| Compound | Symmetry | Method | Remark | Result |
|---|---|---|---|---|
| DyCaCsSe3 | P21/c, #14 | r2SCAN | 4f moments left out | net magnetic moment 0.00 μB/formula unit |
| Ir8MgCe3 | R3m, #160 | r2SCAN | - | magnetic moment 0.00 μB/formula unit |